DFT results

Q: What does r2SCAN meta-GGA give for Ca₅Cu₂Rh₂O₁₂ (P1, no. 1)?
A: The elastic constant (C44) is 32.2 GPa, the elastic constant (C55) is 47.8 GPa, the elastic constant (C66) is 52.1 GPa, the elastic constant (C14) is 17.4 GPa, the elastic constant (C15) is 0.5 GPa and the elastic constant (C16) is 0.1 GPa.

Task: estimate the r2SCAN meta-GGA result for LaOs₂Si₂ (I4/mmm, no. 139).
Answer: elastic constant (C11) 281 GPa, elastic constant (C12) 110 GPa, elastic constant (C13) 81.9 GPa, elastic constant (C33) 183 GPa, elastic constant (C44) 86.9 GPa and elastic constant (C66) 116 GPa

Task: estimate the r2SCAN meta-GGA result for CaAg2(CO3)2 (R-3) (remark: elastically unstable).
Answer: elastic constant (C15) 8.7 GPa

Q: What does r2SCAN+rVV10 give for Rb₄La₃CeSe₈ (R3̄m, no. 166)?
A: The elastic constant (C11) is 70.8 GPa, the elastic constant (C12) is 20.9 GPa, the elastic constant (C13) is 22.9 GPa, the elastic constant (C33) is 55.4 GPa, the elastic constant (C44) is 22.8 GPa and the elastic constant (C14) is -9.1 GPa.

Task: estimate the r2SCAN+U result for BaEr₂NiO₅ (Immm, no. 71).
Answer: elastic constant (C11) 304 GPa, elastic constant (C12) 54.7 GPa, elastic constant (C13) 121 GPa, elastic constant (C22) 298 GPa, elastic constant (C23) 75.5 GPa and elastic constant (C33) 264 GPa

Q: What does r2SCAN meta-GGA give for V₅S₈ (pentavanadium octasulfide) (C2/m, no. 12)?
A: The elastic constant (C44) is 62.0 GPa, the elastic constant (C55) is 47.2 GPa, the elastic constant (C66) is 46.7 GPa, the elastic constant (C15) is 2.5 GPa, the elastic constant (C25) is -10.3 GPa and the elastic constant (C35) is 8.2 GPa.

Task: estimate the r2SCAN meta-GGA result for La2Ir4Ga3Al (P-4m2).
Answer: elastic constant (C11) 210 GPa, elastic constant (C12) 95.7 GPa, elastic constant (C13) 118 GPa, elastic constant (C33) 205 GPa, elastic constant (C44) 40.0 GPa and elastic constant (C66) 40.3 GPa

Task: estimate the r2SCAN+rVV10 result for BaB₂Te₂S₆ (P1̄, no. 2).
Answer: elastic constant (C44) 9.3 GPa, elastic constant (C55) 4.8 GPa, elastic constant (C66) 10.7 GPa, elastic constant (C14) -2.1 GPa, elastic constant (C15) -0.2 GPa and elastic constant (C16) 0.3 GPa

Q: What does r2SCAN meta-GGA give for Sr13Ca2 (P-1)?
A: The elastic constant (C24) is -0.3 GPa, the elastic constant (C25) is 0.0 GPa, the elastic constant (C26) is -0.2 GPa, the elastic constant (C34) is 0.3 GPa, the elastic constant (C35) is -0.4 GPa and the elastic constant (C36) is 3.3 GPa.

Task: estimate the r2SCAN+rVV10 result for AgAlSiSe₄ (I4̄, no. 82).
Answer: elastic constant (C11) 60.3 GPa, elastic constant (C12) 24.7 GPa, elastic constant (C13) 36.6 GPa, elastic constant (C33) 57.1 GPa, elastic constant (C44) 29.8 GPa and elastic constant (C66) 26.5 GPa

Q: What does r2SCAN meta-GGA give for Ba₂UO₂(PO₄)₂ (C2/m, no. 12) (remark: elastically unstable)?
A: The elastic constant (C44) is 11.2 GPa, the elastic constant (C55) is 21.5 GPa, the elastic constant (C66) is 3.6 GPa, the elastic constant (C15) is -5.3 GPa, the elastic constant (C25) is -0.3 GPa and the elastic constant (C35) is -6.4 GPa.

Task: estimate the r2SCAN meta-GGA result for Sr₅ZnIn₂ (Pbam, no. 55).
Answer: elastic constant (C44) 17.0 GPa, elastic constant (C55) 20.4 GPa and elastic constant (C66) 16.3 GPa